Calculations on BaIn4Sn2 [Cmmm, no. 65] with r²SCAN yield an absorptive part of the interband relative permittivity at 0.5 eV of 86, an absorptive part of the interband relative permittivity at 0.75 eV of 55, an absorptive part of the interband relative permittivity at 1 eV of 60, an absorptive part of the interband relative permittivity at 1.25 eV of 50, an absorptive part of the interband relative permittivity at 1.5 eV of 36 and an absorptive part of the interband relative permittivity at 2 eV of 26.
Calculations on Sc2Mn3Si [P6_3/mmc, no. 194] with r²SCAN yield an absorptive part of the interband relative permittivity at 0.5 eV of 48, an absorptive part of the interband relative permittivity at 0.75 eV of 36, an absorptive part of the interband relative permittivity at 1 eV of 33, an absorptive part of the interband relative permittivity at 1.25 eV of 29, an absorptive part of the interband relative permittivity at 1.5 eV of 26 and an absorptive part of the interband relative permittivity at 2 eV of 19.
Calculations on Ca4Pd3Ag2 [C2/m, no. 12] with r²SCAN yield an absorptive part of the interband relative permittivity at 3 eV of 6.9 and an absorptive part of the interband relative permittivity at 5 eV of 4.1.
Calculations on Sr3Ge4Si2 [C2/m, no. 12] with r²SCAN yield an absorptive part of the interband relative permittivity at 0.5 eV of 47, an absorptive part of the interband relative permittivity at 0.75 eV of 37, an absorptive part of the interband relative permittivity at 1 eV of 31, an absorptive part of the interband relative permittivity at 1.25 eV of 18, an absorptive part of the interband relative permittivity at 1.5 eV of 16 and an absorptive part of the interband relative permittivity at 2 eV of 9.9.
With r²SCAN, we obtain for Au8Zn5Ga [I-4, no. 82] an absorptive part of the interband relative permittivity at 3 eV of 3.9 and an absorptive part of the interband relative permittivity at 5 eV of 4.8.
With r²SCAN, we obtain for MgAg2Ga2 [C2/m] an absorptive part of the interband relative permittivity at 3 eV of 10 and an absorptive part of the interband relative permittivity at 5 eV of 2.9.
Calculations on AgTaSe3 [Cmcm, no. 63] with r²SCAN yield an absorptive part of the interband relative permittivity at 3 eV of 15 and an absorptive part of the interband relative permittivity at 5 eV of 12.
Calculations on BiCoRuO6 [P312, no. 149] with r²SCAN+U yield an absorptive part of the interband relative permittivity at 0.5 eV of 26, an absorptive part of the interband relative permittivity at 0.75 eV of 14, an absorptive part of the interband relative permittivity at 1 eV of 7.8, an absorptive part of the interband relative permittivity at 1.25 eV of 8.8, an absorptive part of the interband relative permittivity at 1.5 eV of 8.0 and an absorptive part of the interband relative permittivity at 2 eV of 7.1.
With r²SCAN, we obtain for Sc3Pt12Al [P4/mmm, no. 123] an absorptive part of the interband relative permittivity at 0.5 eV of 57, an absorptive part of the interband relative permittivity at 0.75 eV of 37, an absorptive part of the interband relative permittivity at 1 eV of 25, an absorptive part of the interband relative permittivity at 1.25 eV of 26, an absorptive part of the interband relative permittivity at 1.5 eV of 23 and an absorptive part of the interband relative permittivity at 2 eV of 28.
With r²SCAN+rVV10, we obtain for Ba2CaYSe4 [P2/m] an absorptive part of the interband relative permittivity at 0.5 eV of 0.18, an absorptive part of the interband relative permittivity at 0.75 eV of 1.8, an absorptive part of the interband relative permittivity at 1 eV of 0.62, an absorptive part of the interband relative permittivity at 1.25 eV of 0.34, an absorptive part of the interband relative permittivity at 1.5 eV of 0.25 and an absorptive part of the interband relative permittivity at 2 eV of 0.23.
Calculations on Sc3Ga5 [Cmcm] with r²SCAN yield an absorptive part of the interband relative permittivity at 3 eV of 13 and an absorptive part of the interband relative permittivity at 5 eV of 12.
With r²SCAN, we obtain for Sr2CaMg2 [P4/mbm, no. 127] an absorptive part of the interband relative permittivity at 0.5 eV of 79, an absorptive part of the interband relative permittivity at 0.75 eV of 32, an absorptive part of the interband relative permittivity at 1 eV of 21, an absorptive part of the interband relative permittivity at 1.25 eV of 11, an absorptive part of the interband relative permittivity at 1.5 eV of 6.7 and an absorptive part of the interband relative permittivity at 2 eV of 3.0.
Calculations on YbNiH3 [Pm-3m] with r²SCAN yield an absorptive part of the interband relative permittivity at 0.5 eV of 103, an absorptive part of the interband relative permittivity at 0.75 eV of 27, an absorptive part of the interband relative permittivity at 1 eV of 6.1, an absorptive part of the interband relative permittivity at 1.25 eV of 2.1, an absorptive part of the interband relative permittivity at 1.5 eV of 1.0 and an absorptive part of the interband relative permittivity at 2 eV of 4.8.
With r²SCAN, we obtain for PtAg5Au4 [P4/mmm, no. 123] an absorptive part of the interband relative permittivity at 3 eV of 7.0 and an absorptive part of the interband relative permittivity at 5 eV of 4.6.
Calculations on Y5Ru4Zn [P4/mmm, no. 123] with r²SCAN yield an absorptive part of the interband relative permittivity at 0.5 eV of 40, an absorptive part of the interband relative permittivity at 0.75 eV of 14, an absorptive part of the interband relative permittivity at 1 eV of 13, an absorptive part of the interband relative permittivity at 1.25 eV of 15, an absorptive part of the interband relative permittivity at 1.5 eV of 14 and an absorptive part of the interband relative permittivity at 2 eV of 13.
With r²SCAN, we obtain for CuZr6N4 [Cmcm, no. 63] an absorptive part of the interband relative permittivity at 0.5 eV of 68, an absorptive part of the interband relative permittivity at 0.75 eV of 45, an absorptive part of the interband relative permittivity at 1 eV of 34, an absorptive part of the interband relative permittivity at 1.25 eV of 29, an absorptive part of the interband relative permittivity at 1.5 eV of 27 and an absorptive part of the interband relative permittivity at 2 eV of 17.